crystal, symmetry, theory, result
Ga10 Nb1 Ni2 Ta1 Ti2, "I4/mmm, no. 139", GGA-PBEsol, volume of the unit cell 479.2 Å³; number of formula units Z 2; volume per atom 14.98 Å³
Al2 Bi1 O6 Sc1, "P4/mmm, no. 123", GGA-PBEsol, volume of the conventional unit cell 100.1 Å³; number of formula units Z 1
Cu2 La1 Ni1, "Cmcm, no. 63", r²SCAN, unit-cell volume 276.5 Å³; number of atoms in the cell 16
Co3 Ni3 Ru2, "P4̄m2, no. 115", GGA-PBEsol, volume of the conventional unit cell 88.96 Å³; number of atoms in the cell 8; volume per atom 11.12 Å³
Au6 Nb2 Pb3 Ta1, "Cmmm, no. 65", r²SCAN, volume of the conventional unit cell 490.3 Å³; number of atoms in the cell 24
Mn2 O4 Pb1, "C222₁, no. 20", r2SCAN+U+rVV10, volume of the unit cell (Z = 4) 341.9 Å³
ZnAlSbS, R3m, r2SCAN+rVV10, "unit cell volume (hexagonal axes, Z = 3) 292.6 Å³"
Cd2 Hg1 S4 Zn1, "P4̄m2, no. 115", Stillinger-Weber (force field), volume of the conventional unit cell 188.2 Å³; number of formula units Z 1
Hf2Zn, I4/mmm, r²SCAN, unit cell volume 117.1 Å³; number of atoms in the cell 6
Ba1 Cs2 I4, "C2/m, no. 12", HSE, cell volume V (14 atoms) 766.6 Å³; volume per atom 54.76 Å³
Al2 Ti3 W1, "P3̄m1, no. 164", MS-PBEl, unit cell volume (6 atoms) 96.15 Å³
CuScP2Se6, P-31c, r2SCAN+rVV10, conventional cell volume 463.8 Å³; number of atoms in the cell 20
C2 Hg4 Ti3, "R3̄m, no. 166", r²SCAN, "unit cell volume (hexagonal axes, 27 atoms) 439.3 Å³"
anatase hafnium oxide, -, GGA-PBEsol, cell volume V (12 atoms) 165.1 Å³
B2 K1 O6 P1, "Fdd2, no. 43", r²SCAN, unit cell volume (Z = 8) 871.2 Å³; volume per atom 10.89 Å³
Cu1 Mo2 Ti1, "P4mm, no. 99", GGA-PBEsol, unit-cell volume 58.00 Å³; number of atoms in the cell 4; volume per atom 14.50 Å³
Au1 Cu1 In1 Sb1, "P3m1, no. 156", PW91, volume of the conventional unit cell 85.63 Å³; number of formula units Z 1
N2 O1 Ta2, "Pnma, no. 62", r²SCAN, conventional cell volume (Z = 4) 200.0 Å³; volume per atom 10.00 Å³
Ge1 Mn4 V3, "R3̄m, no. 166", MACE-MPA-0 (machine-learned potential), "unit cell volume (hexagonal axes, 24 atoms) 287.0 Å³"
ZrTi3Si2Ge2, Pmm2, GGA-PBE, volume of the unit cell 131.4 Å³; number of formula units Z 1; volume per atom 16.42 Å³
gamma-MoC, P-6m2, GGA-PBE, cell volume V 20.77 Å³; number of formula units Z 1
Pt1 Ru3, "Imm2, no. 44", MACE-MPA-0 (machine-learned potential), unit cell volume 113.3 Å³; number of formula units Z 2
Cl1 Mn2 O4 P1, "Pna2₁, no. 33", r2SCAN+U, unit cell volume (Z = 4) 454.4 Å³
In2 Ti1 Zr1, "P4mm, no. 99", r2SCAN+rVV10, cell volume 85.75 Å³; number of formula units Z 1